DFT results

At the r²SCAN level, the (101) surface of ZrMn4Ni15 (P4/mmm) shows a surface energy γ of 2.50 J/m^2. According to HSE, the (100) surface of BaCuSi (P4/nmm) (6.2 Å film) (remark: doubtful: it includes the strain energy of another functional's geometry) has a surface energy γ of 0.59 J/m^2. According to r2SCAN+rVV10, the (102) face of Mg-Pt-In compound MgPtIn (Pnma, No. 62) (remark: perhaps lowered by a distortion) has a surface energy γ of 1.14 J/m^2. According to r²SCAN, L12 HoAl₃ (110) (terminated by a half layer of Al over HoAl) has a surface energy γ of 1.49 J/m^2. According to GGA-PBEsol, the (010) face of InGa₂AlO₆ (indium gallium aluminum oxide) (C2/c, No. 15) (9.0 Å film) has a surface energy γ of 1.25 J/m^2. At the r²SCAN level, the (011) surface of Ti5NbN4 (Pmmm) shows a surface energy γ of 2.22 J/m^2. According to r2SCAN+rVV10, the (100) face of Ba₂LaInTe₅ (barium lanthanum indium telluride) (Cmc2₁, No. 36) (terminated by Ba₂LaInTe₅ over Ba₂LaInTe₅) has a surface energy γ of 0.74 J/m^2. According to r²SCAN, the (100) surface of CaIn2O4 (Fd-3m) (another cut) (remark: may be polar) has a surface energy γ of 1.61 J/m^2.